{"compound": "Co3PtAl4", "space_group": "Pmmm, #47", "method": "r2SCAN", "conventional cell volume [Å³]": 96.96, "number of formula units Z": 1}
{"compound": "Sc2Zr3Sn3B", "space_group": "P63/mcm, #193", "method": "r2SCAN", "conventional cell volume (18 atoms) [Å³]": 369.5}
{"compound": "HfZr5Au2Ag", "space_group": "Fmm2, #42", "method": "SevenNet-0 (machine-learned potential)", "conventional cell volume [Å³]": 762.9, "number of formula units Z": 4, "volume per atom [Å³]": 21.19}
{"compound": "Sm6OsO12", "space_group": "R-3", "method": "r2SCAN", "conventional cell volume (hexagonal axes, 57 atoms) [Å³]": 826.5}